First-principles data

* Nb2CuO6 (space group C2/m, #12): r²SCAN (remark: has imaginary modes) most imaginary phonon frequency -119 cm-1, highest phonon frequency 890 cm-1, highest longitudinal phonon frequency at gamma 887 cm-1
* Ni2CdK3F9 (space group P-3m1, #164): r2SCAN+U (remark: has imaginary modes) most imaginary phonon frequency -39 cm-1, highest phonon frequency 550 cm-1
* TaBa2O3N (space group Cmcm, #63): r²SCAN (remark: has imaginary modes) most imaginary phonon frequency -62 cm-1, highest phonon frequency 951 cm-1, highest longitudinal phonon frequency at gamma 951 cm-1
* BaCu2ZrSe4 (space group I222): r2SCAN+rVV10 (remark: has imaginary modes) most imaginary phonon frequency -24 cm-1, highest phonon frequency 288 cm-1, highest longitudinal phonon frequency at gamma 286 cm-1
* Zn6La2Sr (space group P6/mmm, #191): r²SCAN (remark: has imaginary modes) most imaginary phonon frequency -51 cm-1, highest phonon frequency 181 cm-1
* BeHgO2 (space group I-42d, #122): r²SCAN (remark: has imaginary modes) most imaginary phonon frequency -38 cm-1, highest phonon frequency 809 cm-1, highest longitudinal phonon frequency at gamma 809 cm-1
* MoTiN2 (space group P4/mmm, #123): r²SCAN (remark: has imaginary modes) most imaginary phonon frequency -272 cm-1, highest phonon frequency 631 cm-1
* BaAs2F8 (space group C2/m, #12): r2SCAN+rVV10 (remark: has imaginary modes) most imaginary phonon frequency -29 cm-1, highest phonon frequency 688 cm-1, highest longitudinal phonon frequency at gamma 682 cm-1